Computed values

Cr$_3$Rh$_3$S$_8$ [P-1, no. 2] | DFT-r2SCAN | Cr 3d PDOS at E$_F$ (states/eV/Cr atom): 0.30 | Rh 4d PDOS at E$_F$ (states/eV/Rh atom): 0.52 | S 3p PDOS at E$_F$ (states/eV/S atom): 0.17